First-principles data

Formula, Functional, Result
monolayer MgCl₂ stacked on monolayer Sb₂Te₃, r2SCAN+rVV10 with HSE06 band edges, conduction-band edge of MgCl₂ above that of Sb₂Te₃ 2.68 eV
monolayer W₀.₂₅Mo₀.₇₅Se₂ stacked on monolayer GeSe, r2SCAN+rVV10 with HSE06 band edges, conduction-band edge of W0.25Mo0.75Se2 above that of GeSe -0.557 eV